First-principles data

## KAg$_{3}$SnSe$_{4}$ (P$\bar{4}$3m, #215)
PBEsol+SOC results
unit-cell volume: 275.9 Å³
number of atoms in the cell: 9

## Ti$_{3}$NiRh$_{2}$Ga$_{3}$ (P$\bar{6}$2m, #189)
r2SCAN results
unit-cell volume: 130.0 Å³
number of atoms in the cell: 9
volume per atom: 14.44 Å³

## andalusite (Al$_{2}$SiO$_{5}$)
r2SCAN+rVV10 results
volume of the unit cell: 339.8 Å³
number of formula units Z: 4
volume per atom: 10.62 Å³

## Mo$_{2}$WO$_{9}$ (Cmmm, #65)
PET-OMat-S (machine-learned potential) results
conventional cell volume: 368.0 Å³
number of formula units Z: 2

## Sr$_{2}$HgBi (P4/mmm, #123)
r2SCAN+rVV10 results
cell volume V (Z = 1): 130.7 Å³

## CdZnS2 (P-4m2)
r2SCAN+rVV10 results
cell volume V (4 atoms): 88.04 Å³
volume per atom: 22.01 Å³

## GaAl$_{3}$O$_{6}$ (P$\bar{1}$, #2)
r2SCAN+rVV10 results
cell volume V: 190.8 Å³
number of formula units Z: 2

## KPd$_{3}$BiS$_{2}$ (R$\bar{3}$m, #166)
r2SCAN results
unit cell volume (hexagonal axes, Z = 3): 513.7 Å³